Simulation summary

MnPt in P4/mmm; DFT-r2SCAN; modulus of rigidity (G): 95.1 GPa; E-modulus: 243 GPa; ν: 0.28; density ρ: 14.1 g cm⁻³; inverse volume compressibility: 182 GPa; universal anisotropic index: 0.45
Pd<sub>2</sub>Au<sub>2</sub>Zn<sub>5</sub> in P-1; DFT-r2SCAN; modulus of rigidity (G): 33.1 GPa; E-modulus: 91.5 GPa; ν: 0.38; density ρ: 11.6 g cm⁻³; inverse volume compressibility: 130 GPa; universal anisotropic index: 1.8
KAu(SO<sub>4</sub>)<sub>2</sub> in C2/c; DFT-r2SCAN; modulus of rigidity (G): 14.4 GPa; E-modulus: 36.3 GPa; ν: 0.26; density ρ: 4.22 g cm⁻³; inverse volume compressibility: 21.9 GPa; universal anisotropic index: 4.9
Mg<sub>8</sub>Pd<sub>2</sub>Pt in Immm; DFT-r2SCAN; modulus of rigidity (G): 32.4 GPa; E-modulus: 84.4 GPa; ν: 0.30; density ρ: 4.98 g cm⁻³; inverse volume compressibility: 71.2 GPa; universal anisotropic index: 1.2
Hf<sub>2</sub>Co<sub>2</sub>Ir<sub>2</sub>ZnIn in P-4m2; DFT-r2SCAN; modulus of rigidity (G): 74.4 GPa; E-modulus: 196 GPa; ν: 0.32; density ρ: 13.9 g cm⁻³; inverse volume compressibility: 183 GPa; universal anisotropic index: 0.94
Ba<sub>2</sub>ReO<sub>3</sub>N in Cmcm; DFT-r2SCAN; modulus of rigidity (G): 59 GPa; E-modulus: 153 GPa
La<sub>2</sub>CCl in R-3m; DFT-r2SCAN; modulus of rigidity (G): 34 GPa; E-modulus: 88 GPa
AgScV<sub>2</sub>O<sub>7</sub> in C2; DFT-r2SCAN; modulus of rigidity (G): 34.9 GPa; E-modulus: 93.4 GPa; ν: 0.34; density ρ: 4.05 g cm⁻³; inverse volume compressibility: 91.6 GPa; universal anisotropic index: 1.2
Ti3NbIn2 in Cmmm; DFT-r2SCAN; modulus of rigidity (G): 53.8 GPa; E-modulus: 140 GPa; ν: 0.30; density ρ: 7.01 g cm⁻³; inverse volume compressibility: 117 GPa; universal anisotropic index: 1.3
Ca<sub>2</sub>SnS<sub>4</sub> in Pnma; r2SCAN+rVV10; modulus of rigidity (G): 18.6 GPa; E-modulus: 48.9 GPa; ν: 0.32; density ρ: 2.94 g cm⁻³; inverse volume compressibility: 43.5 GPa; universal anisotropic index: 0.29; vs measured: density = 2.9256 g/cm³ (orthorhombic, calculated from X-ray cell)
SrAu<sub>3</sub>In<sub>3</sub> in Pmmn; DFT-r2SCAN; modulus of rigidity (G): 22.5 GPa; E-modulus: 61.0 GPa; ν: 0.36; density ρ: 10.3 g cm⁻³; inverse volume compressibility: 71.8 GPa; universal anisotropic index: 0.55
Y<sub>2</sub>TeSe<sub>2</sub> in Immm; r2SCAN+rVV10; modulus of rigidity (G): 24 GPa; E-modulus: 61 GPa
LaV<sub>3</sub>O<sub>9</sub> in P2<sub>1</sub>/m; DFT-r2SCAN; modulus of rigidity (G): 21 GPa; E-modulus: 59 GPa
half-Heusler TbNiSb; DFT-r2SCAN; modulus of rigidity (G): 61.6 GPa; E-modulus: 153 GPa; ν: 0.24; density ρ: 8.88 g cm⁻³; inverse volume compressibility: 99.4 GPa; universal anisotropic index: 0.29
δ-yttrium sulfide; DFT-r2SCAN; modulus of rigidity (G): 33.6 GPa; E-modulus: 87.1 GPa; ν: 0.30; density ρ: 3.80 g cm⁻³; inverse volume compressibility: 70.6 GPa; universal anisotropic index: 0.22; vs measured: density = 3.87 g/cm³ (δ)
rubidium tetraborate in P-1; DFT-r2SCAN; modulus of rigidity (G): 23.8 GPa; E-modulus: 61.4 GPa; ν: 0.29; density ρ: 3.25 g cm⁻³; inverse volume compressibility: 47.7 GPa; universal anisotropic index: 1.3
L21 MgNi<sub>2</sub>Sn; DFT-r2SCAN; modulus of rigidity (G): 55 GPa; E-modulus: 144 GPa
Mn3(PO4)2 in P21/c; r2SCAN+U; modulus of rigidity (G): 27.1 GPa; E-modulus: 72.0 GPa; ν: 0.33; density ρ: 3.36 g cm⁻³; inverse volume compressibility: 62.7 GPa; universal anisotropic index: 0.84; vs measured: Mn3(PO4)2 (phase not stated): density = 3.798 g/cm³ (X-ray cell)
Y<sub>3</sub>Pt<sub>2</sub>Ag in Cmmm; DFT-r2SCAN; modulus of rigidity (G): 35.3 GPa; E-modulus: 95.1 GPa; ν: 0.35; density ρ: 9.68 g cm⁻³; inverse volume compressibility: 103 GPa; universal anisotropic index: 0.01
SrGa<sub>2</sub>Te<sub>2</sub>Se<sub>2</sub> in Cccm; r2SCAN+rVV10; modulus of rigidity (G): 18.7 GPa; E-modulus: 46.8 GPa; ν: 0.25; density ρ: 5.07 g cm⁻³; inverse volume compressibility: 31.0 GPa; universal anisotropic index: 0.87
pyrochlore calcium pyroantimonate; DFT-r2SCAN; modulus of rigidity (G): 105 GPa; E-modulus: 259 GPa
Ti5NbC5 in Cm; DFT-r2SCAN; modulus of rigidity (G): 170 GPa; E-modulus: 406 GPa
TaCoRuZn in F-43m; DFT-r2SCAN; modulus of rigidity (G): 104 GPa; E-modulus: 269 GPa; ν: 0.30; density ρ: 12.4 g cm⁻³; inverse volume compressibility: 219 GPa; universal anisotropic index: 0.24
Mg<sub>2</sub>Hf<sub>2</sub>Rh<sub>3</sub> in R-3m; DFT-r2SCAN; modulus of rigidity (G): 47.2 GPa; E-modulus: 125 GPa; ν: 0.32; density ρ: 9.36 g cm⁻³; inverse volume compressibility: 113 GPa; universal anisotropic index: 0.83